First-principles data

With r²SCAN with the coupling to phonons, we obtain for hexagonal Mo3GeB4 (P-6m2) (spin-orbit: if heavy) a Sommerfeld coefficient γ in r2SCAN, with any correction for spin-orbit coupling of 12.81 mJ/(mol K²).
Calculations on orthorhombic SnGe4Si (Imm2) (P = 1.5 GPa) with GFN1-xTB (tight binding) yield a lowest optical phonon at the zone centre (negative if imaginary) of 34.07 cm⁻¹.
Calculations on conduction-band electrons in orthorhombic RbCdBr3 (Pnma) with r²SCAN + spin-orbit coupling yield a Seebeck coefficient at 900 K (doping 1e+18 per cm³) of -506 μV/K, a Seebeck coefficient at 900 K (doping 1e+19 per cm³) of -310 μV/K and a Seebeck coefficient at 900 K (doping 1e+20 per cm³) of -134 μV/K.
With DFT-r2SCAN, we obtain for triclinic Ti4TaNb2 (P-1) a resistivity times mean free path along worst axis of 11.1 ×10⁻¹⁶ Ω m².
Calculations on CuAl3Se5 (P1) with DFT-r2SCAN (remark: signs depend on the cell's orientation) yield a piezoelectric stress coefficient (e11) of -0.03 C/m², a piezoelectric stress coefficient (e12) of 0.00 C/m², a piezoelectric stress coefficient (e13) of 0.03 C/m², a piezoelectric stress coefficient (e14) of -0.05 C/m², a piezoelectric stress coefficient (e15) of -0.01 C/m² and a piezoelectric stress coefficient (e16) of 0.02 C/m².
With r²SCAN with HSE06 band edges, we obtain for the V_Ir defect in trigonal CaIr2P2 (P3_221) (3b site at (0.49, 0, 1/6), chemical potential limit giving the defect's lowest formation energy) a formation energy with Fermi level at valence band top (charge -1) of 1.84 eV.
With DFT-HSE06, we obtain for Sr6TiO8 (Fm-3m) a calculated band gap of 4.75 eV.
Calculations on 2H-VSe2 with PBEsol+DMFT yield a largest lasting moment of a d shell in the paramagnet of 0.596 μB, a largest instantaneous moment of a d shell of 1.872 μB and a mass enhancement of the quasiparticles of 1.689.
Calculations on PdGeTe (Pca21) with DFT-r2SCAN yield an elastic constant (C11) of 183 GPa, an elastic constant (C12) of 58.9 GPa, an elastic constant (C13) of 50.2 GPa, an elastic constant (C22) of 168 GPa, an elastic constant (C23) of 47.9 GPa and an elastic constant (C33) of 189 GPa.
With r²SCAN+U, we obtain for murdochite-type Mg6MnO8 a net moment of 0.00 μB/atom.
With DFT-r2SCAN, we obtain for orthorhombic GaOsO4 (Cmmm) a density of 8.65 g/cm³, an energy above competing phases of 49 meV/atom and a cohesive energy of 5.18 eV/atom.
With r²SCAN+rVV10, we obtain for YBiOS2 (P4/nmm) a bulk over shear modulus of 2.26, a longitudinal sound speed of 4.42 km/s, a transverse sound speed of 2.33 km/s, a mean sound speed of 2.61 km/s, a Debye temperature of 280 K and a minimum lattice thermal conductivity of 0.66 W/(m K).
With r²SCAN+U shifted to the HSE06 gap, we obtain for triclinic FeV(PO4)2F2 (P-1) a calculated onset above band gap of 0.08 eV, an onset of direct absorption at 10 per μm of 2.60 eV, a direct absorption at 589 nm of 0.00 per μm and an efficiency of an ideal solar cell 0.5 μm thick by direct absorption of 12.6 %.
With r²SCAN+rVV10, we obtain for a-Si0.56Al0.22Zr0.22O1.328N0.375 (remark: a learned potential made the glass) a Cahill-Pohl minimum thermal conductivity at 300 K of 1.2 W/(m K), a Cahill-Pohl minimum thermal conductivity at high temperature of 1.5 W/(m K), a longitudinal speed of sound of 6.57 km/s and a transverse speed of sound of 3.70 km/s.
With r²SCAN + spin-orbit coupling, we obtain for tetragonal KCrF3 a magnetic anisotropy constant of -0.44 MJ/m³ and a magnetic anisotropy energy of -0.20 meV per magnetic atom.
Calculations on ZrMn6Sn6 (P6/mmm) with r²SCAN+DMFT at 600 K with a fixed double counting yield a magnetic ions' share of the states at the poorer edge of the gap by DMFT, taken as 0 if there is no gap or a wide band sets it of 0.00 % and a mean lasting moment of the Mn atoms by DMFT of 2.87 μB.
Calculations on the (131) surface of Y6AsP2Te3 (C2/m) (ending in 3 Y over AsP2Te3) with r²SCAN+rVV10 yield a surface energy of 0.78 J/m2.
With r²SCAN+rVV10, we obtain for the Al(111) (Fm-3m)/TaP(001) (I4_1md) interface a shortest distance across of 2.65 Å and a contact potential of -0.550 eV.
With DFT-HSE06, we obtain for a F_i-Ti_Hf pair in monoclinic HfO2 (remark: Ti_Hf–F_i can rearrange into a lower defect; F_i can rearrange into a lower defect) a binding energy (positive if they attract) (Fermi level at mid-gap) of 0.19 eV and a binding energy (positive if they attract) (Fermi level at the conduction band's bottom) of -0.14 eV.
Calculations on SrTlO6I (P312) with HSE06+BSE yield a binding energy of the lowest direct exciton of 0.751 eV.
Calculations on the Mn_Ge defect in tetragonal GeO2 with DFT-HSE06 yield a zero phonon line (hole capture at charge -1) of 2.53 eV, a relaxation energy (hole capture at charge -1) of 1.02 eV, a mean phonon energy (hole capture at charge -1) of 87 meV, a lower bound on the Huang Rhys factor (hole capture at charge -1) of 11.8, a classical barrier to nonradiative capture (hole capture at charge -1) of 0.56 eV and an emission peak if radiative (hole capture at charge -1) of 1.51 eV.
With DFT-r2SCAN, we obtain for Ba2GaNbO6 (R-3m) a mean electron mass of 2.10 m_e.
With DFT-r2SCAN, we obtain for Ta5Mo11 (P4/mmm) an energy of formation of -0.17 eV/atom.
Calculations on orthorhombic Y2RhCu3 (Fmmm) with DFT-r2SCAN yield a mean Bader charge (Y) of 1.72 e, a mean Bader charge (Rh) of -1.42 e and a mean Bader charge (Cu) of -0.67 e.